Simulation summary

Within DFT (r2SCAN), Ag₆NbSbSe₆Te₂ (R3m) is found to have a volume of the conventional unit cell (hexagonal axes, Z = 3) of 1599 Å³ and a volume per atom of 33.32 Å³.
Within DFT (r2SCAN), LaRhCuSn2 (P21/m) is found to have a unit cell volume of 217.8 Å³, a number of formula units Z of 2 and a volume per atom of 21.78 Å³.
Cs₃GaF₆ (R3̄) was studied in hybrid DFT (HSE06), where its unit cell volume (hexagonal axes, Z = 3) equals 636.1 Å³.
Ca₂VO₄ (Fd3̄m) was studied in hybrid DFT (HSE06), where its cell volume V equals 737.5 Å³ and its number of atoms in the cell equals 56.
SrCuGa₃ (Cmcm) was studied in DFT (r2SCAN), where its volume of the conventional unit cell (20 atoms) equals 392.2 Å³.
Within MACE-MPA-0 (machine-learned potential), RhCo (Pm3̄m) is found to have a unit-cell volume of 25.98 Å³, a number of atoms in the cell of 2 and a volume per atom of 12.99 Å³.
AgFe₂Mo₃O₁₂ (P1̄) was studied in r²SCAN+U, where its volume of the unit cell equals 513.7 Å³, its number of atoms in the cell equals 36 and its volume per atom equals 14.27 Å³.
SrLuAgTe₃ (Cmcm) was studied in DFT (PBEsol), where its unit cell volume equals 693.1 Å³, its number of atoms in the cell equals 24 and its volume per atom equals 28.88 Å³.
Within DFT (r2SCAN), Ca₄Ni (Ibam) is found to have a cell volume of 674.8 Å³ and a number of atoms in the cell of 20.
alpha-CsPbI₃ was studied in PBE+D3(BJ), where its unit-cell volume equals 254.7 Å³, its number of formula units Z equals 1 and its volume per atom equals 50.95 Å³.
Within DFT (r2SCAN), Sr₂Mg₁₇ (R3̄m) is found to have a unit cell volume (hexagonal axes, 57 atoms) of 1468 Å³ and a volume per atom of 25.75 Å³.
GaBAs2 (P-4m2) was studied in PET-MAD-S 1.6 (machine-learned potential), where its cell volume (Z = 1) equals 71.64 Å³ and its volume per atom equals 17.91 Å³.